First-principles data

G0W0+BSE predicts that MgCN2 [P63/mmc, #194] (+6.75% [1-100]/[0001] shear strain) has a lowest direct exciton binding energy of 1.258 eV and a BSE refractive index at 589 nm of 1.828.
HSE06+BSE predicts that AlCl3 [C2/c, #15] (under 2 GPa pressure) has a lowest direct exciton binding energy of 0.923 eV, a first bright exciton energy EX of 4.748 eV and a BSE refractive index at 589 nm of 1.894. When AlCl3 (hexagonal) at ambient pressure is measured, the refractive index is 1.56 (at 589 nm).
HSE06+BSE predicts that GeH3Cl [Cmc21, #36] (fixed SiH3Cl cell) has a lowest direct exciton binding energy of 1.526 eV, a first bright exciton energy EX of 4.731 eV and a BSE refractive index at 589 nm of 1.789.
HSE06+BSE predicts that Li3HF2 [P-3m1] has a lowest direct exciton binding energy of 1.587 eV, a first bright exciton energy EX of 5.325 eV and a BSE refractive index at 589 nm of 1.732.
HSE06+BSE predicts that LuScV2O8 [I-4m2] (remark: doubtful) has a lowest direct exciton binding energy of 0.758 eV and a BSE refractive index at 589 nm of 2.241.
HSE06+BSE predicts that SiO2 [C2, #5] has a lowest direct exciton binding energy of 1.331 eV and a BSE refractive index at 589 nm of 1.536. In the lab, SiO2 (phase not stated) shows a refractive index of 1.54 (powder, filler pigment). In the lab, SiO2 (α-quartz, P3121) shows an exciton binding energy of 0.6 eV (single crystal, approximate, absorption edge minus first exciton peak).
HSE06+BSE predicts that dolomite-type MgCdC2O6 has a lowest direct exciton binding energy of 1.918 eV, a first bright exciton energy EX of 5.600 eV and a BSE refractive index at 589 nm of 1.813.
HSE06+BSE gives HgMoO4 [P2/c, #13] a lowest direct exciton binding energy of 0.383 eV, a first bright exciton energy EX of 2.784 eV, a power reflection coefficient at 589 nm of 20.97 % and a RI at 589 nm of 2.689.
HSE06+BSE gives SrGeP2O8 [C2/m] (-2.4% biaxial strain in the (001) plane) a lowest direct exciton binding energy of 1.169 eV, a power reflection coefficient at 589 nm of 7.522 % and a RI at 589 nm of 1.756.
HSE06+BSE predicts that RbKMgGeO4 [I-4, #82] has a lowest direct exciton binding energy of 0.781 eV and a BSE refractive index at 589 nm of 1.764.